Computed values

* CsPuF5 (C2/c): r²SCAN energy above the hull (EAH) 75 meV atom⁻¹, cohesive energy 4.80 eV atom⁻¹, crystallographic density D_x 4.20 g/cc, E_form (SOC) -3.633 eV atom⁻¹
* Ca₂Rb₂CsF₇ (I4/mmm): r²SCAN energy above the hull (EAH) 4 meV atom⁻¹, cohesive energy 4.62 eV atom⁻¹, crystallographic density D_x 3.73 g/cc
* UCe₂S₆ (Immm): r²SCAN energy above the hull (EAH) 41 meV atom⁻¹, cohesive energy 5.42 eV atom⁻¹, crystallographic density D_x 5.62 g/cc, E_form (SOC) -1.972 eV atom⁻¹
* WLiBr₆ (C2/m): r2SCAN+U+rVV10 energy above the hull (EAH) 23 meV atom⁻¹, crystallographic density D_x 4.93 g/cc